Calculated properties

| compound | space group | case | experiment | theory | remark | result |
|---|---|---|---|---|---|---|
| cubic BaMgTa2O6 | Fm-3m | - | - | GGA-PBEsol | - | volume 13.0 Å³ per atom |
| hexagonal ordered Si0.5Ge0.5 | P-6m2 | - | - | PBEsol0 | - | theoretical smallest direct gap 1.799 eV |
| orthorhombic Ca2Pt2Cd | Immm | - | - | GGA-PBEsol | - | rise of the phonon-limited resistivity with temperature at 300 K 0.35 % per K |
| monoclinic Na2Ca2ThO5 | C2/m | - | - | r²SCAN | - | magnetic moment 0.00 μB per atom |
| monoclinic CaH(NH2) | P2_1/c | - | - | r²SCAN | - | density 1.58 g/cm³; energy above competing phases 34 meV/atom; cohesive energy 3.42 eV/atom |
| HfCuGe2 | P4/nmm | - | - | GGA-PBEsol | - | phonon-limited resistivity at 300 K along the best direction 17.69 μΩ cm; ratio of the highest to the lowest resistivity by direction 1.83; resistivity at 300 K of a square wire 8 nm wide 33.8 μΩ cm |
| triclinic La3Fe2Re2O12 | P1 | - | - | r²SCAN | - | density 7.51 g/cm³; cohesive energy 6.21 eV/atom; states at Fermi level 0.097 per eV per atom |
| Cs3NaGe4 | Cmcm | temperature: 300 | - | Boltzmann equation in PET-MAD, on a structure that the potential relaxed and DFT didn't | - | share of the lattice thermal conductivity that is tunnelling between modes at 300 K by the Boltzmann equation in a learned potential 23 %; share of the heat-carrying phonons' scattering that is by four-phonon collisions at 300 K by the Boltzmann equation in a learned potential 12 %; free path beyond which half of the heat is carried at 300 K by the Boltzmann equation in a learned potential 8.9 nm |
| trigonal HfWSi | P3m1 | - | - | GGA-PBEsol | - | elastic Debye temperature 223.9 K |
| monoclinic CaSnP2S6 | P2_1 | - | - | r²SCAN+rVV10 | - | density 3.09 g/cm³; energy above competing phases 6 meV/atom; cohesive energy 3.96 eV/atom |
| β-GaSe | P6_3/mmc | freestanding sheet, 1 layer | - | PET-OMat-S+D3(BJ) (machine-learned potential) | - | cleavage energy 0.30 J/m² |
| BaPd3Ge2 | P6/mmm | - | - | r²SCAN | - | volume 19.8 Å³ per atom |
| Tb2Mn2O7 | Fd-3m | - | - | r²SCAN+U | 4f levels left out | theoretical band gap 1.63 eV |
| cubic Ti3TlN | Pm-3m | - | - | r²SCAN | - | shear modulus (Hill average) 14.55 GPa; Young's modulus (Hill average) 42.41 GPa; elastic constant C11 168.7 GPa; elastic constant C12 163.3 GPa; elastic constant C44 36.58 GPa; Poisson's ratio (Hill average) 0.457 |
| orthorhombic K3AgO2 | Ibam | temperature: 300 | - | r²SCAN | - | lattice thermal conductivity in its best direction at 300 K by the Boltzmann equation in r2SCAN 1.99 W/(m K); lattice thermal conductivity in its worst direction at 300 K by the Boltzmann equation in r2SCAN 1.43 W/(m K); ratio of the best direction's lattice thermal conductivity to the worst's at 300 K by the Boltzmann equation in r2SCAN 1.39; mean lattice thermal conductivity with one isotope of each element at 300 K by the Boltzmann equation in r2SCAN 1.67 W/(m K); mean width of the phonons, as a share of their frequency, in r2SCAN at 300 K 4.1 %; share of the lattice thermal conductivity that is tunnelling between modes in r2SCAN at 300 K 16 % |
| triclinic MnV2O5 | P-1 | - | - | PBE+U | - | formation energy -2.37 eV per atom |
| Li3N | Pm-3m | - | Li3N (hexagonal, P6/mmm): density 1.27 g/cm³ (298 K) | r²SCAN | - | density 1.00 g/cm³; energy above competing phases 8 meV/atom; cohesive energy 2.82 eV/atom |
| F on a 3-fold site in a 4 nm HfO2 film over a 1 nm SiO2 interfacial layer with a +0.2 V dipole layer | - | - | - | VASP (PBEsol, Makov-Payne) | - | binding energy 0.000 eV; log10 of the threshold drift in mV 0.123; log10 of the gate leakage in A/cm² -3.91; log10 of the telegraph noise in µV 2.45 |
| tetragonal Sc2BAlN4 | P4/mmm | - | - | PET-OMAD-S (machine-learned potential) | - | bulk modulus 193 GPa |
| Nb2ZnC | P63/mmc | - | - | r²SCAN | - | density 7.52 g/cm³; cohesive energy 5.92 eV/atom; states at Fermi level 0.30 per eV per atom |
| trigonal Al3N2Sb | P3m1 | - | - | GGA-PBEsol | - | density of states within about 0.2 eV of the Fermi level 0.170 states/eV per atom; Drude plasma energy (mean over directions) 5.622 eV; Drude plasma energy (in the basal plane) 6.850 eV; Drude plasma energy (along c) 0.989 eV; resistivity times mean free path, ρλ (mean over directions) 22.97 10⁻¹⁶ Ω m²; resistivity times mean free path, ρλ (in the basal plane) 16.18 10⁻¹⁶ Ω m² |
| La2H2Se | P-3m1 | - | - | r²SCAN | - | theoretical band gap 0.00 eV |
| LiBeN | P21/c | - | - | r²SCAN+rVV10 | - | density 1.99 g/cm³; cohesive energy 4.46 eV/atom |
| hexagonal BiW3O9 | P6/mmm | - | - | r²SCAN | - | magnetic moment 0.08 μB per atom |